First-principles data

DFT-r2SCAN gives B2 LaHg a net magnetization of 0.19 μ_B/atom.

DFT-r2SCAN predicts that LuMgPtIn [F$\bar{4}$3m, no. 216] has a net magnetization of 0.00 μ_B/atom.

DFT-r2SCAN gives YbCd$_{2}$P$_{2}$ [P$\bar{3}$m1, no. 164] a net magnetization of 0.00 μ_B/atom.

r²SCAN+rVV10 predicts that Sc2AlC2Cl [R3m] has a net magnetization of 0.00 μ_B/atom.

r²SCAN+rVV10 gives Li$_{8}$HgCd$_{3}$Cl$_{16}$ [Pmmm, no. 47] a net magnetization of 0.00 μ_B/atom.

r²SCAN+rVV10 gives Lu$_{2}$NiCO$_{2}$ [Immm, no. 71] a net magnetization of 0.00 μ_B/atom.

DFT-r2SCAN predicts that Sr$_{3}$MoO$_{6}$ [P$\bar{3}$1c, no. 163] has a net magnetization of 0.00 μ_B/atom.

DFT-r2SCAN predicts that AcBO$_{3}$ [P6$_{3}$mc, no. 186] has a net magnetization of 0.00 μ_B/atom.

DFT-r2SCAN gives Ni$_{2}$MnS$_{2}$ [P$\bar{3}$m1, no. 164] a net magnetization of 0.62 μ_B/atom.

DFT-PBE predicts that IrBe2 [Pnma] has a net magnetization of 0.00 μ_B/atom.

r²SCAN+rVV10 gives Cu2PtCl6 [Pnnm] a net magnetization of 0.00 μ_B/atom.

DFT-PBE predicts that FeCrO3F3 [C2/m] has a net magnetization of 0.00 μ_B/atom.

PBE+U gives Rb3CrO(CO3)2 [Cmmm] a net magnetization of 0.00 μ_B/atom.

DFT-r2SCAN gives ScCoH$_{6}$ [F$\bar{4}$3m, no. 216] a net magnetization of 0.00 μ_B/atom.

DFT-r2SCAN gives ThMn12-type YFe$_{12}$ [I4/mmm, no. 139] a net magnetization of 2.34 μ_B/atom.

DFT-r2SCAN predicts that lutetium oxyselenide [P$\bar{3}$m1, no. 164] has a net magnetization of 0.00 μ_B/atom.

DFT-r2SCAN gives vaterite lutetium borate [C2/c, no. 15] a net magnetization of 0.00 μ_B/atom.

DFT-PBE gives Ta$_{3}$Mn$_{8}$Al [P3m1, no. 156] a net magnetization of 0.00 μ_B/atom.

DFT-r2SCAN gives Sc$_{2}$Hf$_{9}$N$_{12}$ [R$\bar{3}$m, no. 166] a net magnetization of 0.00 μ_B/atom.

DFT-r2SCAN predicts that K2Na3TlO4 [Pnnm] has a net magnetization of 0.00 μ_B/atom.

DFT-r2SCAN predicts that Ag$_{2}$CoF$_{6}$ [Pc, no. 7] has a net magnetization of 0.00 μ_B/atom.

r²SCAN+rVV10 predicts that lithium fluoride [Amm2, no. 38] has a net magnetization of 0.00 μ_B/atom.

HSEsol gives SrAgP [P6$_{3}$/mmc, no. 194] a net magnetization of 0.00 μ_B/atom.

DFT-HSE06 gives phenacite-type lithium tungstate a net magnetization of 0.00 μ_B/atom.